According to r²SCAN, BaSr3Sc2Ga2O10 (P-62c) has a cell volume (36 atoms) of 561.2 Å³ and a volume per atom of 15.59 Å³. At the PET-OMat-S (machine-learned potential) level, BaRhPb3 (I4mm) shows a cell volume of 301.8 Å³ and a number of formula units Z of 2. According to GGA-PBEsol, KSc2NbO6 (C2/m) has a cell volume of 495.0 Å³, a number of formula units Z of 4 and a volume per atom of 12.37 Å³. According to r²SCAN, SrAg9Al2 (I41/amd) has a cell volume of 917.3 Å³ and a number of formula units Z of 4.